{"compound": "monoclinic GeSi5P2N6", "space_group": "Pm, no. 6", "method": "PET-OMat-S (machine-learned potential)", "remark": "doubtful: the cell and its end members may not have kept one structure", "energy of mixing from GeSi5N8 and GeSi5P8 in the Pm structure [meV/atom]": 125.7}